Calculations on Rb2Hg3Te2 (C2/m) with r2SCAN shifted to the HSE06 gap + SOC yield a refractive index n (λ → ∞) of 3.39, an ε_inf of 11.5, a n at 589 nm of 3.43, a long-wavelength Δn of 0.403, a birefringence (λ = 589 nm) of 0.925 and a lowest photon energy with direct absorption coefficient α_dir ≥ 1 μm⁻¹ of 0.64 eV.
With r2SCAN, we obtain for the (101) face of tetragonal BaFeLa2S5 (I4/mcm) (terminated by half a layer of S, with La beneath) an azimuthally averaged tensile surface stress of 0.3 N/m.
With HSE06, we obtain for monoclinic Au5Sn (C2/m) a ΔHf of 0.0 eV per atom. Measurements on Au5Sn (ζ′, hcp, R32) find a formation enthalpy of -34.8 kJ/mol.
With r2SCAN+rVV10, we obtain for a film of YF3(010) on AlP(110) a W_sep of 0.77 J/m2, a shortest distance across the interface of 1.73 Å and a dipole-induced potential shift at the interface of -1.07 eV.